Calculated properties

We ran HSE06 hybrid DFT on Cu(PF6)F in Imma and found that its electronic part of the relative permittivity (εel) is 1.92, its refractive index n is 1.39, its linear birefringence is 0.066, its reflectivity below the band gap is 0.026 and its αe is 6.54 Å³ per formula unit. We ran HSE06 hybrid DFT on CaCoOS in P6_3mc and found that its electronic part of the relative permittivity (εel) is 4.72, its refractive index n is 2.17, its linear birefringence is 0.173, its reflectivity below the band gap is 0.137 and its αe is 8.79 Å³ per formula unit. When BaGa2B2O7 in Cmcm is calculated with r2SCAN meta-GGA, the electronic part of the relative permittivity (εel) is 3.05, the ionic dielectric constant is 5.10, the refractive index n is 1.75, the linear birefringence is 0.080, the reflectivity below the band gap is 0.074 and the αe is 14.4 Å³ per formula unit. We ran r2SCAN and r2SCAN+rVV10 on SnGe2Se3 in P3m1 and found that its electronic part of the relative permittivity (εel) is 27.5, its ionic dielectric constant is 62.6, its refractive index n is 5.25, its linear birefringence is 0.154, its reflectivity below the band gap is 0.462 and its αe is 31.2 Å³ per formula unit. We ran r2SCAN meta-GGA on YAgMgF6 in P4_2nm and found that its electronic part of the relative permittivity (εel) is 2.26, its ionic dielectric constant is 4.44, its refractive index n is 1.50, its linear birefringence is 0.035, its reflectivity below the band gap is 0.040 and its αe is 9.27 Å³ per formula unit. When ZnFeRhO4 in Imma is calculated with HSE06 hybrid DFT, the electronic part of the relative permittivity (εel) is 5.23, the refractive index n is 2.29, the linear birefringence is 0.108, the reflectivity below the band gap is 0.153 and the αe is 10.6 Å³ per formula unit. We ran r2SCAN meta-GGA on Sc4In2O9 in P-3c1 and found that its electronic part of the relative permittivity (εel) is 4.33, its ionic dielectric constant is 12.0, its refractive index n is 2.08, its linear birefringence is 0.065, its reflectivity below the band gap is 0.123 and its αe is 22.7 Å³ per formula unit. We ran PBEsol+U on RhF4 in Fdd2 and found that its electronic part of the relative permittivity (εel) is 3.63, its ionic dielectric constant is 1.32, its refractive index n is 1.90, its linear birefringence is 0.237, its reflectivity below the band gap is 0.097 and its αe is 7.17 Å³ per formula unit. We ran HSE06 hybrid DFT on GeSeS in P2_1/c and found that its electronic part of the relative permittivity (εel) is 5.38, its refractive index n is 2.32, its linear birefringence is 0.183, its reflectivity below the band gap is 0.158 and its αe is 10.9 Å³ per formula unit. When Ba8FeNb6O24 in C2/m is calculated with HSE06 hybrid DFT, the electronic part of the relative permittivity (εel) is 4.50, the refractive index n is 2.12, the linear birefringence is 0.088, the reflectivity below the band gap is 0.129 and the αe is 71.1 Å³ per formula unit. When CuMgO2 in P2_1/m is calculated with HSE06 hybrid DFT, the electronic part of the relative permittivity (εel) is 4.03, the refractive index n is 2.01, the linear birefringence is 0.308, the reflectivity below the band gap is 0.112 and the αe is 4.75 Å³ per formula unit. When V2Si2O7 in P-1 is calculated with HSE06 hybrid DFT, the electronic part of the relative permittivity (εel) is 3.54, the refractive index n is 1.88, the linear birefringence is 0.125, the reflectivity below the band gap is 0.094 and the αe is 13.0 Å³ per formula unit. We ran HSE06 hybrid DFT on AgCrF5 in C2/m and found that its electronic part of the relative permittivity (εel) is 2.82, its refractive index n is 1.68, its linear birefringence is 0.297, its reflectivity below the band gap is 0.064 and its αe is 8.91 Å³ per formula unit. We ran HSE06 hybrid DFT on Ca2ZrS4 in Pbam and found that its electronic part of the relative permittivity (εel) is 5.65, its refractive index n is 2.38, its linear birefringence is 0.193, its reflectivity below the band gap is 0.166 and its αe is 23.2 Å³ per formula unit. We ran HSE06 hybrid DFT on CaZn(TeO3)2 in C2/c and found that its electronic part of the relative permittivity (εel) is 3.25, its refractive index n is 1.80, its linear birefringence is 0.081, its reflectivity below the band gap is 0.082 and its αe is 17.2 Å³ per formula unit. We ran r2SCAN and HSE06 on Sr2GdCu2GaO7 in Ima2 and found that its electronic part of the relative permittivity (εel) is 4.18, its ionic dielectric constant is 9.74, its refractive index n is 2.04, its linear birefringence is 0.146, its reflectivity below the band gap is 0.118 and its αe is 20.8 Å³ per formula unit. When TiSnO4 in Cmmm is calculated with r2SCAN meta-GGA (remark: has imaginary modes), the electronic part of the relative permittivity (εel) is 5.24, the refractive index n is 2.29, the linear birefringence is 0.292, the reflectivity below the band gap is 0.154, the αe is 9.44 Å³ per formula unit and the ωLO,max is 805 cm-1. We ran r2SCAN meta-GGA on NaTeF5 in Pnma and found that its electronic part of the relative permittivity (εel) is 2.15, its refractive index n is 1.46, its linear birefringence is 0.064, its reflectivity below the band gap is 0.036, its αe is 7.03 Å³ per formula unit and its ωLO,max is 627 cm-1. When Ca2CuFeO3S in P4/nmm is calculated with r2SCAN and PBEsol+U, the electronic part of the relative permittivity (εel) is 6.62, the ionic dielectric constant is 41.0, the refractive index n is 2.57, the linear birefringence is 0.205, the reflectivity below the band gap is 0.194 and the αe is 16.8 Å³ per formula unit. When Bi2Te2O5(TeO3)2 (chekhovichite, P21) is measured, the refractive index is 2.65 (at 589 nm, greatest principal value). When monoclinic Bi2Te2O5(TeO3)2 is calculated with r2SCAN meta-GGA, the electronic part of the relative permittivity (εel) is 5.01, the ionic dielectric constant is 21.9, the refractive index n is 2.24, the linear birefringence is 0.078, the reflectivity below the band gap is 0.146 and the αe is 36.3 Å³ per formula unit. We ran HSE06 hybrid DFT on MnTiF6 in Fm-3m and found that its electronic part of the relative permittivity (εel) is 2.23, its refractive index n is 1.49, its linear birefringence is 0.000, its reflectivity below the band gap is 0.039 and its αe is 8.74 Å³ per formula unit. When YScW2N6 in C2/c is calculated with HSE06 hybrid DFT, the electronic part of the relative permittivity (εel) is 6.18, the refractive index n is 2.49, the linear birefringence is 0.152, the reflectivity below the band gap is 0.182 and the αe is 22.7 Å³ per formula unit. We ran HSE06 hybrid DFT on CoSn(SO4)2 in P-1 and found that its electronic part of the relative permittivity (εel) is 3.12, its refractive index n is 1.77, its linear birefringence is 0.031, its reflectivity below the band gap is 0.077 and its αe is 15.5 Å³ per formula unit. When Ba2CuWO6 in I4/mmm is calculated with HSE06 hybrid DFT, the electronic part of the relative permittivity (εel) is 4.56, the refractive index n is 2.13, the linear birefringence is 0.118, the reflectivity below the band gap is 0.131 and the αe is 17.5 Å³ per formula unit. When BaAl2S4 in Cccm is calculated with r2SCAN and r2SCAN+rVV10, the electronic part of the relative permittivity (εel) is 4.12, the ionic dielectric constant is 3.28, the refractive index n is 2.03, the linear birefringence is 0.069, the reflectivity below the band gap is 0.116 and the αe is 21.5 Å³ per formula unit. When CsSb(PO4)2 in P-3 is calculated with r2SCAN meta-GGA, the electronic part of the relative permittivity (εel) is 2.62, the ionic dielectric constant is 3.80, the refractive index n is 1.62, the linear birefringence is 0.001, the reflectivity below the band gap is 0.056 and the αe is 15.8 Å³ per formula unit. We ran HSE06 hybrid DFT on PbZrF6 in Cmme and found that its electronic part of the relative permittivity (εel) is 2.76, its refractive index n is 1.66, its linear birefringence is 0.019, its reflectivity below the band gap is 0.062 and its αe is 9.96 Å³ per formula unit. We ran HSE06 hybrid DFT on AgGeBO4 in I-4 and found that its electronic part of the relative permittivity (εel) is 3.15, its refractive index n is 1.77, its linear birefringence is 0.029, its reflectivity below the band gap is 0.078 and its αe is 8.32 Å³ per formula unit. When BaSr2As4 in Fdd2 is calculated with HSE06 hybrid DFT, the electronic part of the relative permittivity (εel) is 9.17, the refractive index n is 3.03, the linear birefringence is 0.569, the reflectivity below the band gap is 0.254 and the αe is 36.4 Å³ per formula unit. We ran r2SCAN and r2SCAN+rVV10 on Sb2OSe2 in C2/m and found that its electronic part of the relative permittivity (εel) is 10.0, its ionic dielectric constant is 51.2, its refractive index n is 3.17, its linear birefringence is 0.674, its reflectivity below the band gap is 0.270 and its αe is 21.4 Å³ per formula unit. We ran HSE06 hybrid DFT on Mg3Ta6O11 in P-3m1 and found that its electronic part of the relative permittivity (εel) is 5.79, its refractive index n is 2.41, its linear birefringence is 0.380, its reflectivity below the band gap is 0.170 and its αe is 34.7 Å³ per formula unit. When TiSb(PO4)3 in R3c is calculated with r2SCAN meta-GGA (remark: has imaginary modes), the electronic part of the relative permittivity (εel) is 3.09, the refractive index n is 1.76, the linear birefringence is 0.034, the reflectivity below the band gap is 0.076, the αe is 22.6 Å³ per formula unit and the ωLO,max is 1272 cm-1.